Within r²SCAN+rVV10, Ca3Al4 (Immm) is found to have a total magnetic moment of 0.00 μB per formula unit.
ThFe4Co (P-6m2, no. 187) was studied in r2SCAN, where its net magnetic moment equals 10.87 μB/formula unit.
Within r²SCAN+SOC, Sr2Li2CoO2S2 (I4/mmm, no. 139) (remark: another spin order may be lower) is found to have a M_tot of 2.22 μB per formula unit.
MnFeCo3Ni3 (P4mm, no. 99) was studied in PBEsol (remark: another spin order may be lower), where its magnetic moment equals 10.70 μB per formula unit.
Within HSE06, La3Sc5O12 (Ia-3d, no. 230) is found to have a net magnetic moment of 0.00 μB per formula unit.
Within r²SCAN+rVV10, HfOS (P213, no. 198) is found to have a magnetic moment of 0.00 μB/formula unit.
BaGd2O4 (Fd-3m, no. 227) was studied in r2SCAN, where its total magnetic moment per formula unit equals 0.00 μB.
HgWO4 (I41/amd, no. 141) was studied in r2SCAN, where its total magnetic moment equals 0.00 μB per formula unit.
V3Se5 (C2/c) was studied in r²SCAN+rVV10, where its magnetic moment equals 5.00 μB per formula unit.
MgZr3N (Pm-3m) was studied in PBEsol, where its total spin moment per formula unit equals 0.00 μB.
Within r²SCAN+rVV10, Cs4SnS4 (P-43n, no. 218) is found to have a magnetic moment of 0.00 μB per formula unit.
Within PBE+U, Gd3PtAg3 (R-3) (remark: another spin order may be lower) is found to have a magnetic moment per formula unit of 22.11 μB.
Li12Mn4SO11 (Amm2, no. 38) was studied in PBEsol (remark: not the ground state), where its magnetic moment per formula unit equals 15.55 μB.
Within r2SCAN, TiV2Rh (F-43m, no. 216) is found to have a total spin moment per formula unit of 0.81 μB.
monoclinic EuNbO4 was studied in r2SCAN, where its magnetic moment equals 6.0 μB per formula unit.
Zr2FeRh (Cmmm, no. 65) was studied in PBEsol (remark: another spin order may be lower), where its magnetic moment equals 0.72 μB/formula unit.